First-principles data

V₄Hf₂Ge₃C₃ in C2/c by r²SCAN => electrons per atom (filled shells, Hf 5d) 3.1, electrons per atom (filled shells, V 3d) 3.9, band centre from the Fermi level (filled shells, V 3d) -2.60 eV, electrons per atom (filled shells, Ge 4s) 1.4, band centre from the Fermi level (filled shells, Ge 4s) -9.13 eV, electrons per atom (filled shells, Ge 4p) 2.9
Ga₃Co₄Mn in Pmmm by r²SCAN => electrons per atom (filled shells, Mn 3d) 5.7, band centre from the Fermi level (filled shells, Mn 3d) -2.38 eV, electrons per atom (filled shells, Co 3d) 8.0, band centre from the Fermi level (filled shells, Co 3d) -1.84 eV, electrons per atom (filled shells, Ga 4s) 1.1, band centre from the Fermi level (filled shells, Ga 4s) -7.59 eV
SrMgGe3 in Cmcm by r²SCAN => electrons per atom (filled shells, Ge 4s) 1.6, band centre from the Fermi level (filled shells, Ge 4s) -8.54 eV, electrons per atom (filled shells, Ge 4p) 3.3, band centre from the Fermi level (filled shells, Ge 4p) -2.96 eV
Pr₃Si₂O₈Cl in C2/c by r²SCAN => electrons per atom (filled shells, Pr 5d) 1.1, band centre from the valence band top (filled shells, Pr 5d) -2.39 eV, electrons per atom (filled shells, Si 3p) 0.8, band centre from the valence band top (filled shells, Si 3p) -3.53 eV, electrons per atom (filled shells, O 2p) 5.0, band centre from the valence band top (filled shells, O 2p) -1.92 eV
C₁₀H₁₈O₄S₂ in P2₁/c by r2SCAN+rVV10 => electrons per atom (filled shells, C 2p) 3.2, band centre from the valence band top (filled shells, C 2p) -2.99 eV, electrons per atom (filled shells, H 1s) 0.8, band centre from the valence band top (filled shells, H 1s) -4.20 eV, electrons per atom (filled shells, O 2p) 4.8, band centre from the valence band top (filled shells, O 2p) -2.14 eV
Ca2Cu3Ge5 in Ibam by r²SCAN => electrons per atom (filled shells, Cu 3d) 9.7, band centre from the Fermi level (filled shells, Cu 3d) -3.62 eV, electrons per atom (filled shells, Ge 4s) 1.6, band centre from the Fermi level (filled shells, Ge 4s) -8.69 eV, electrons per atom (filled shells, Ge 4p) 3.2, band centre from the Fermi level (filled shells, Ge 4p) -3.49 eV
Ca2Pt4CuGe3 in P-4m2 by r²SCAN => electrons per atom (filled shells, Ge 4p) 3.1, band centre from the Fermi level (filled shells, Ge 4p) -4.01 eV
MgI₂·H₂O in Pnma by r2SCAN+rVV10 => electrons per atom (filled shells, O 2p) 5.1, band centre from the valence band top (filled shells, O 2p) -5.53 eV, electrons per atom (filled shells, H 1s) 0.4, band centre from the valence band top (filled shells, H 1s) -8.28 eV, electrons per atom (filled shells, I 5p) 5.7, band centre from the valence band top (filled shells, I 5p) -1.23 eV
ThCsS₂F in P2₁/m by r2SCAN+rVV10 => electrons per atom (filled shells, S 3p) 4.7, band centre from the valence band top (filled shells, S 3p) -0.86 eV, electrons per atom (filled shells, F 2p) 5.5, band centre from the valence band top (filled shells, F 2p) -4.08 eV
SnTe₅ in P2/m by r2SCAN+rVV10 => electrons per atom (filled shells, Sn 5s) 1.7, band centre from the Fermi level (filled shells, Sn 5s) -6.89 eV, electrons per atom (filled shells, Sn 5p) 2.2, electrons per atom (filled shells, Te 5s) 1.9, band centre from the Fermi level (filled shells, Te 5s) -11.34 eV, electrons per atom (filled shells, Te 5p) 4.1
CuYb in Pnma by r²SCAN => electrons per atom (filled shells, Yb 5d) 1.8, band centre from the Fermi level (filled shells, Yb 5d) -2.32 eV, electrons per atom (filled shells, Yb 4f) 13.7, band centre from the Fermi level (filled shells, Yb 4f) -0.33 eV, electrons per atom (filled shells, Cu 3d) 9.7, band centre from the Fermi level (filled shells, Cu 3d) -3.26 eV
ZrGaCsBr₆ in P-31c by r2SCAN+rVV10 => electrons per atom (filled shells, Cs 5p) 6.0, band centre from the valence band top (filled shells, Cs 5p) -7.59 eV, electrons per atom (filled shells, Ga 4s) 1.9, band centre from the valence band top (filled shells, Ga 4s) -2.73 eV, electrons per atom (filled shells, Ga 4p) 1.0, electrons per atom (filled shells, Zr 4d) 2.5
WRb₂Br₅Cl in Fmm2 by r2SCAN+U+rVV10 => electrons per atom (filled shells, Cl 3p) 5.5, band centre from the valence band top (filled shells, Cl 3p) -2.62 eV
C₃₄H₃₂N₂O₄ in P-1 by r2SCAN+rVV10 => electrons per atom (filled shells, C 2p) 2.7, band centre from the valence band top (filled shells, C 2p) -5.38 eV, electrons per atom (filled shells, H 1s) 0.6, band centre from the valence band top (filled shells, H 1s) -6.50 eV, electrons per atom (filled shells, O 2p) 4.7, band centre from the valence band top (filled shells, O 2p) -3.85 eV
NpH2Br in R-3m by r2SCAN+rVV10 => electrons per atom (filled shells, Np 6d) 2.0, electrons per atom (filled shells, Np 5f) 4.2, band centre from the valence band top (filled shells, Np 5f) -0.35 eV, electrons per atom (filled shells, H 1s) 1.1, band centre from the valence band top (filled shells, H 1s) -3.86 eV, electrons per atom (filled shells, Br 4p) 5.2
ZrRhIn2 in I4/mmm by r²SCAN => electrons per atom (filled shells, In 5p) 2.1, band centre from the Fermi level (filled shells, In 5p) -3.47 eV
PuUBa₂O₆ in I4/m by r2SCAN+U => electrons per atom (filled shells, Pu 6d) 1.2, band centre from the valence band top (filled shells, Pu 6d) -4.50 eV, electrons per atom (filled shells, Pu 5f) 5.3, band centre from the valence band top (filled shells, Pu 5f) -0.42 eV, electrons per atom (filled shells, O 2p) 4.8, band centre from the valence band top (filled shells, O 2p) -3.92 eV
SnAuCa₄N₂ in Amm2 by r²SCAN => electrons per atom (filled shells, Au 5d) 9.8, band centre from the Fermi level (filled shells, Au 5d) -4.54 eV, electrons per atom (filled shells, Sn 5s) 1.7, band centre from the Fermi level (filled shells, Sn 5s) -7.23 eV, electrons per atom (filled shells, Sn 5p) 3.4, band centre from the Fermi level (filled shells, Sn 5p) -2.17 eV
Rh₄MnCa₂Sb₃ in P-4m2 by r²SCAN => electrons per atom (filled shells, Sb 5p) 3.6, band centre from the Fermi level (filled shells, Sb 5p) -3.93 eV
TlBF₅ in P-1 by r²SCAN => electrons per atom (filled shells, F 2p) 5.5, band centre from the valence band top (filled shells, F 2p) -3.28 eV
KCe(SO₄)₂·H₂O in P2₁/c by r2SCAN+U => electrons per atom (filled shells, K 3p) 6.0, band centre from the valence band top (filled shells, K 3p) -13.04 eV, electrons per atom (filled shells, Ce 5d) 1.1, band centre from the valence band top (filled shells, Ce 5d) -5.99 eV, electrons per atom (filled shells, Ce 4f) 1.2, band centre from the valence band top (filled shells, Ce 4f) -0.20 eV
NbMgSc₂ in Cmmm by r²SCAN => electrons per atom (filled shells, Sc 3d) 1.9, band centre from the Fermi level (filled shells, Sc 3d) -1.14 eV, electrons per atom (filled shells, Nb 4d) 4.4, band centre from the Fermi level (filled shells, Nb 4d) -1.40 eV
Ba₂Mn₂TiSi₂O₁₃P in P-1 by r2SCAN+U => electrons per atom (filled shells, Ba 5p) 5.9, band centre from the valence band top (filled shells, Ba 5p) -10.29 eV, electrons per atom (filled shells, Mn 3d) 5.0, band centre from the valence band top (filled shells, Mn 3d) -3.54 eV, electrons per atom (filled shells, Ti 3d) 1.9, band centre from the valence band top (filled shells, Ti 3d) -4.52 eV
ordered Ti₅Ge₁.₅Si₁.₅ in P-62m by r²SCAN => electrons per atom (filled shells, Si 3p) 3.2, band centre from the Fermi level (filled shells, Si 3p) -3.07 eV